First-principles data

We ran r²SCAN with HSE06 band edges on Zr replacing Lu (ZrLu) in Na2LuMoO4(PO4) [Ibca] (remark: further charges may be stable) and found that its zero-phonon transition energy for hole capture by the q = 0 defect is 3.84 eV, its reorganisation energy λ for hole capture by a centre of charge 0 is 1.45 eV, its mean phonon energy ħω for hole capture at q = 0 is 76 meV, its lower bound on the Huang–Rhys factor S for hole capture in charge state 0 is 19.2, its classical NMP hole-capture barrier (initial charge state 0) is 0.99 eV and its luminescence peak if a centre of charge 0 captures a hole radiatively is 2.39 eV. When N replacing O (NO) in Tm4O4(BO3)Cl [P2_1/c] (4e site (0.27, 0.11, 0.96)) is calculated with r²SCAN with HSE06 band edges, the zero-phonon transition energy for electron capture by the q = 0 defect is 4.11 eV, the structural relaxation energy after a defect of charge 0 captures an electron is 1.16 eV, the mean energy of the phonons coupled to electron capture by a center of charge 0 is 73 meV, the Huang–Rhys factor S (lower bound, electron capture, q = 0) is 15.9 and the peak emission energy E_em for electron capture at charge 0 (if radiative) is 2.94 eV. We ran r²SCAN+rVV10 with HSE06 band edges on Cl on S's site in beta-GeS2 [P21/c] (site 4e at 0.22 0.04 0.38) and found that its zero-phonon transition energy for hole capture by the q = 0 defect is 1.98 eV, its reorganisation energy λ for hole capture by a centre of charge 0 is 1.06 eV, its mean phonon energy ħω for hole capture at q = 0 is 21 meV, its lower bound on the Huang–Rhys factor S for hole capture in charge state 0 is 50.5, its classical NMP hole-capture barrier (initial charge state 0) is 0.20 eV and its luminescence peak if a centre of charge 0 captures a hole radiatively is 0.92 eV. We ran r²SCAN+rVV10 with HSE06 band edges on a vacancy on the Sn sublattice (VSn) in Mg4SnSe6 [Cc] (remark: further charges may be stable) and found that its zero-phonon transition energy for hole capture by the q = -2 defect is 1.83 eV, its reorganisation energy λ for hole capture by a centre of charge -2 is 0.45 eV, its mean phonon energy ħω for hole capture at q = -2 is 22 meV, its lower bound on the Huang–Rhys factor S for hole capture in charge state -2 is 20.1, its classical NMP hole-capture barrier (initial charge state -2) is 1.08 eV and its luminescence peak if a centre of charge -2 captures a hole radiatively is 1.39 eV.